First-principles data

r²SCAN run on AgAuZn₆ [#148] finished: ΔHf = -0.07 eV atom⁻¹
r²SCAN run on Zr₂₇O₁₁ [#150] finished: ΔHf = -1.67 eV atom⁻¹
r2SCAN+rVV10 run on KTi₃Te₆ [#162] finished: ΔHf = -0.92 eV atom⁻¹
DFT-LDA run on W₂NiAl₃ [#166] finished: ΔHf = -0.28 eV atom⁻¹
r²SCAN run on Sr6Ga2N [P21/c] finished: ΔHf = -0.44 eV atom⁻¹
optB88-vdW run on PtAl₄Ge [#123] finished: ΔHf = -0.50 eV atom⁻¹
GGA-PBEsol run on L21 Ni₂VGa finished: ΔHf = -0.32 eV atom⁻¹
r2SCAN+rVV10 run on NaTl₂F₃ [#71] finished: ΔHf = -2.19 eV atom⁻¹
GGA-PBEsol run on Hg₅Zn₂S₇ [#119] finished: ΔHf = -0.36 eV atom⁻¹
r²SCAN run on La4Al6O15 [C2/c] finished: ΔHf = -3.44 eV atom⁻¹
r²SCAN run on Ba₂GaNbO₆ [#225] finished: ΔHf = -2.94 eV atom⁻¹
r²SCAN run on Ga₂ZrO₅ [#63] finished: ΔHf = -2.61 eV atom⁻¹
r²SCAN run on VRh₃Ge₂ [#74] finished: ΔHf = -0.47 eV atom⁻¹
r²SCAN run on KPaGeO₅ [#15] finished: ΔHf = -2.80 eV atom⁻¹
r2SCAN+rVV10 run on KSnS₄ [#14] finished: ΔHf = -0.70 eV atom⁻¹
r²SCAN run on ZrFeP [#62] finished: ΔHf = -1.02 eV atom⁻¹